Simulation summary

According to r²SCAN, RuCr (space group Cmmm, No. 65) has a G of 97.1 GPa, an elastic modulus of 251 GPa, a lateral contraction ratio ν of 0.29, a density of 9.78 g/cm³, a modulus of hydrostatic compression of 200 GPa and a universal anisotropic index of 1.1.
According to r2SCAN+SOC, PtSi₃P₂ (space group P1, No. 1) (remark: The undoped crystal's own electrons and holes change the coefficient by 10 μV/K or more up to 10¹⁹ per cm³ at 900 K, and the second set's often at heavier doping and lower temperature too. Those values hang on the gap, and on giving electrons and holes the same relaxation time. r2SCAN usually makes a gap too narrow. HSE06 gives these bands a gap of 1.00 eV) has a Seebeck coefficient along the maximum-conductivity direction at zero doping and T = 600 K of -420 uV/K, a Seebeck coefficient along the maximum-conductivity direction at zero doping and T = 900 K of -312 uV/K, a 600 K undoped thermopower along the axis of second-highest σ of 68 uV/K, an intrinsic Seebeck coefficient along the least conductive principal axis at 600 K of 162 uV/K and an intrinsic Seebeck coefficient along the least conductive principal axis at 900 K of -140 uV/K.